FeCoIr2 in I4/mmm, No. 139 by DFT (r2SCAN) -> D(EF) with spin-orbit interaction 0.92 per eV per atom, cohesive energy Ec including the spin-orbit interaction 5.55 eV atom⁻¹
CsY5S8 in C2/m, No. 12 by r2SCAN+rVV10 shifted to the HSE06 gap -> zero-frequency electronic refractive index 2.26, ε∞ 5.10, 589 nm refractive index 2.37, birefringence in the long-wavelength limit 0.086, 589 nm birefringence 0.106, Abbe value 14
Mn3Ge in Pm-3n, No. 223 by DFT (r2SCAN) -> reflectance at 450 nm 48 %, reflectance at 550 nm 47 %, reflectance at 633 nm 48 %, reflectance at 650 nm 48 %
GdAl3C3 in P63/mmc, No. 194, V_C⁰ (5-fold site), 42 atoms/cell by DFT (PBEsol) -> mean radial shift ⟨Δr⟩ of the defect's first neighbours (negative if inward) 0.033 Å, displacement d_max of the most displaced host atom 0.150 Å
K2YbMoO4(PO4) in Ibca by DFT (r2SCAN) -> Vzz(K) -2.43 ×10²¹ V/m², asymmetry parameter η of the K EFG tensor 0.42, magnitude of the K quadrupole coupling constant 3.55 MHz, highest-frequency K NQR line 1.82 MHz, Vzz(Mo) 3.17 ×10²¹ V/m², asymmetry parameter η of the Mo EFG tensor 0.73
SrGeO3 in Pm-3m, No. 221 by r2SCAN+rVV10 -> modulus of elasticity in shear (isotropic) 140 GPa, E (polycrystalline average) 340 GPa, ν_iso 0.214, C11 343 GPa, C12 126 GPa, C13 126 GPa
M'-type ErTaO4 by DFT (r2SCAN) -> static εr 16.0
Ni3ZrO5 in Cmcm, No. 63 by r2SCAN+U -> net magnetic moment μ 0.00 μ_B/atom